[MACE-MPA-0+D3(BJ) (machine-learned potential)] CdI2-type MgBr2 (P-3m1, No. 164), neutral Li interstitial, (0001) biaxial strain ε = -0.5%, 27-atom cell, Br-rich limit: formation energy E_f = -0.76 eV
[DFT-PBEsol] tungsten oxide (WO3) (Pm-3m, No. 221), neutral F interstitial, W-rich limit, 32-atom supercell (remark: doubtful: it includes the strain energy of another functional's geometry): formation energy E_f = 0.73 eV
[PET-OMat-S (machine-learned potential)] aluminum nitride (AlN), neutral Al vacancy in a sheet, N-rich limit, 32-atom supercell: formation energy E_f = 7.74 eV
[SevenNet-0 (machine-learned potential)] ordered ZnS0.5Se0.5 (P-4m2, No. 115), neutral S vacancy, 32 atoms per supercell, pure elements as reference: formation energy E_f = 3.74 eV
[DFT-PBEsol] MgScGaO4 (Imma), neutral Ga vacancy, 28-atom cell, from the pure elements: formation energy E_f = 8.93 eV
[DFT-PBEsol] HfTi2NbN4 (P-1), neutral Hf-on-Ti antisite, 32-atom cell, from the pure elements: formation energy E_f = 0.14 eV
[PET-MAD-S 1.6 (machine-learned potential)] ThPd4Al8 (C2/m), neutral Al vacancy (10-fold site), 26-atom cell, from the pure elements: formation energy E_f = 1.66 eV
[r²SCAN+D3(BJ)] Si2CGe (Pmn2_1, No. 31), neutral Si antisite on the C site, 32 atoms per supercell, pure elements as reference (remark: doubtful: it includes the strain energy of another functional's geometry): formation energy E_f = 0.08 eV
[DFT-PBE] beta-Y2Si2O7, neutral Si vacancy, 33 atoms per supercell, pure elements as reference: formation energy E_f = 15.42 eV
[DFT-PBE] sphalerite ZnSe, neutral Zn vacancy, Se-rich limit, 32-atom supercell: formation energy E_f = 1.84 eV
[r²SCAN+U] Ba2MnO3 (C2/c), neutral O vacancy, O-rich: formation energy E_f = 5.21 eV
[PET-MAD-S 1.6 (machine-learned potential)] Sc2ZnAl intermetallic (Fm-3m, No. 225), neutral Zn antisite on the Al site, 32 atoms per supercell, pure elements as reference: formation energy E_f = 0.15 eV